First-principles data

compound & space group & theory & remark & result \\
\hline
NbWCr2 & Fm-3m & DFT (LDA) & - & unit-cell volume (Z = 4) 216.8 Å³ \\
Pb3K2I8 & C2/m & r²SCAN+rVV10 & - & cell volume 1205 Å³; number of formula units Z 2; volume per atom 46.36 Å³ \\
rhombohedral Al4C3 & R-3m & DFT-PBEsol & - & cell volume V (hexagonal axes, Z = 3) 241.0 Å³ \\
FeLa2C2 & C2/m & DFT-r2SCAN & - & unit cell volume (20 atoms) 364.6 Å³ \\
Li2AlInSeS3 & P1 & DFT-r2SCAN & - & volume of the conventional unit cell 176.7 Å³; number of formula units Z 1 \\
Ni3ZnO4 & Pm-3m & DFT-PBEsol & not the ground state & volume of the unit cell 71.52 Å³; number of formula units Z 1 \\
Fe3VSc2 & P63/mmc & DFT-r2SCAN & - & unit-cell volume 183.1 Å³; number of formula units Z 2 \\
K2WBr3I3 & R3m & DFT-PBEsol & - & cell volume (hexagonal axes) 925.5 Å³; number of formula units Z 3; volume per atom 34.28 Å³ \\
PbGe2SSe2 & P3m1 & PET-OMat-S (machine-learned potential) & - & conventional cell volume 298.4 Å³; number of atoms in the cell 12 \\
RhCoNaF6 & P312 & r²SCAN+U & - & unit cell volume (Z = 1) 116.5 Å³ \\
Ga2In3As5 & I-4m2 & GFN1-xTB (tight binding) & - & volume of the unit cell 514.0 Å³; number of formula units Z 2 \\
Mn2Ba2As2N & C2/m & DFT-PBEsol & - & unit-cell volume 279.4 Å³; number of atoms in the cell 14 \\
Cu2Sr4O7 & P21/c & DFT-r2SCAN & - & unit cell volume 359.6 Å³; number of atoms in the cell 26 \\
titanium(IV) chloride (TiCl4) & P2/c & MACE-MPA-0+D3(BJ) (machine-learned potential) & - & unit cell volume 261.3 Å³; number of formula units Z 2 \\
Ge2Zn3As2O2 & I4/mmm & DFT-PBEsol & - & cell volume V (18 atoms) 275.6 Å³; volume per atom 15.31 Å³ \\
Cu4Ti3 & I4/mmm & MS-B86bl & - & unit-cell volume (14 atoms) 192.7 Å³ \\